DFT results

Crystal	Space group	Case	measured	Functional	Remark	Calculated band-gap energy [eV]
Sr2UP3	C2/m	-	-	DFT-HSE06	-	1.54
Cd2Zn4Se4STe	P1	-	-	DFT-HSE06	-	2.14
1T-platinum disulfide	-	under +2.25% shear between [11̄00] and [0001]	unstrained PtS2 (P-3m1): band gap 0.95 eV	rev-vdW-DF2	-	0.34
Y3ScSe6	R-3	-	-	DFT-HSE06	-	2.94
ordered Zr₀.₅Ti₀.₅Pd₂	Cmcm, #63	-	-	DFT-r2SCAN	-	0.00
Ag₂CoSiTe₄	I4̄, #82	-	-	PBEsol+SOC	not the ground state	0.00
CsCoCrCl₆	C2, #5	-	-	DFT-HSE06	-	3.84
KNaAsH	P3m1	-	-	HISS	-	1.71